Simulation summary

r²SCAN with HSE06 band edges gives Zr2Pd on GaAs(001) (remark: this method failed its lab check) an electron barrier of 0.51 eV and a hole barrier of 0.71 eV. optB88-vdW gives SrZnB2O5 (C2) a volume of 11.8 Å³/atom. HSE06 hybrid DFT gives a (11-20)-oriented surface of lanthanum silver tin sulfide La3AgSnS7 (#173) (terminated by La over S, from the bulk band edges) a surface ionization energy of 4.86 eV. r²SCAN+rVV10 with HSE06 band edges gives I4/mcm Ta2B(211) on R-3m NaScO2(10-11) (remark: this method failed a lab check: a barrier's change between two metals on one substrate) an electron barrier of 1.58 eV and a hole barrier of 4.21 eV. r2SCAN meta-GGA gives Tb4Ga13 (P4/mmm) a volume of 19.2 Å³/atom. Experimentally, MgSe (zinc blende, F-43m) has a band gap of 4.05 eV (300 K). HSE06 hybrid DFT predicts that the magnesium selenide MgSe (#160) has a theoretical smallest direct gap of 3.632 eV. HISS predicts that a (001)-oriented surface of Au-Cu compound AuCu2 (#141) (17.2-Å-thick slab) has a theoretical band gap of 0.00 eV. r2SCAN meta-GGA gives the platinum ruthenium oxide PtRu2O6 (#164) an electron mass (in the ab plane) of 2.6 m_e and an electron mass (along c) of 0.99 m_e. r2SCAN meta-GGA predicts that a (510)-oriented surface of Ca-Cu-Zn compound Ca3Cu4Zn4 (#71) has a surface energy of 0.89 J/m2. N12 gives pyrite-type SnO2 (#205) a lowest optical phonon at the zone centre (negative if imaginary) of 93.65 cm⁻¹. r2SCAN meta-GGA gives the (100) surface of Ni2MnGa (Fm-3m) (ending in half a plane of MnGa over 2 Ni) a moment within spheres of topmost atoms (Mn) of 4.04 μB and a moment within spheres of topmost atoms (Ni) of 0.58 μB. r2SCAN meta-GGA predicts that MgCN2 (#166) has a density of 3.714 g/cm³, a mean distance to the nearest neighbour of 1.865 Å, a lattice constant a of 2.650 Å, a lattice constant c of 14.19 Å and a mean distance from the C site to its 6 nearest neighbours of 1.785 Å. r2SCAN meta-GGA gives the scandium zirconium iron germanide ScZrFeGe2 (#12) a log moment slope with log volume of 1.12 and a hydrostatic bulk modulus of 119 GPa. r2SCAN meta-GGA gives the Mg-Hf-Co compound MgHf4Co5 (#123) a volume of 15.6 Å³/atom. r2SCAN meta-GGA gives the La-Cu-Mg compound La2Cu2Mg (#71) a density of states within about 0.2 eV of the Fermi level of 0.743 states/eV per atom. HSE12s gives the Ti-Ta-V-Mn compound Ti4Ta3VMn2 (#38) (remark: doubtful: it relaxed to a cell whose proportions differ from the given one's by over 8%) a theoretical band gap of 0.00 eV.